Calculated properties

r2SCAN shifted to the HSE06 gap run on BaSi6N8 (space group Imm2) finished: RI at 589 nm (along a) = 2.07, index of refraction for b-polarized light (589 nm) = 2.09, refractive index n_c at 589 nm = 2.11
r2SCAN shifted to the HSE06 gap run on BaAg2SnF8 (space group No. 10) finished: principal refractive index at 589 nm (axis inclined 33° to c) = 1.57, index of refraction for b-polarized light (589 nm) = 1.58, index of refraction at 40° to the a-axis for a wavelength of 589 nm = 1.58
r2SCAN shifted to the HSE06 gap run on Bi8Ti4O21 (space group No. 5) finished: index of refraction for b-polarized light (589 nm) = 2.48, n(589 nm) nearly ⊥ bc = 2.50, principal refractive index at 589 nm (axis inclined 8° to c) = 2.56
r2SCAN shifted to the HSE06 gap run on CaBi2B4O10 (space group P-1) finished: refractive index at 589 nm for light polarized at 8° to b = 1.91, principal refractive index at 589 nm (axis inclined 45° to c) = 1.95, index of refraction at 30° to the a-axis for a wavelength of 589 nm = 1.97
r2SCAN shifted to the HSE06 gap run on Pb2Cu3B4O11 (space group No. 13) finished: principal refractive index at 589 nm (axis inclined 11° to c) = 1.88, index of refraction for b-polarized light (589 nm) = 1.93, index of refraction at 30° to the a-axis for a wavelength of 589 nm = 1.99
r2SCAN shifted to the HSE06 gap run on K3TbGe3O8(OH)2 (space group No. 62) finished: RI at 589 nm (along a) = 1.67, index of refraction for b-polarized light (589 nm) = 1.63, refractive index n_c at 589 nm = 1.65
r2SCAN shifted to the HSE06 gap run on Sr2PuO5 (space group No. 15) finished: principal refractive index at 589 nm (axis inclined 7° to c) = 2.00, index of refraction for b-polarized light (589 nm) = 2.05, n(589 nm) nearly ⊥ bc = 2.08
r2SCAN shifted to the HSE06 gap run on TlPdF4 (space group No. 15) finished: n(589 nm) nearly ⊥ bc = 2.28, principal refractive index at 589 nm (axis inclined 4° to c) = 2.83, index of refraction for b-polarized light (589 nm) = 2.94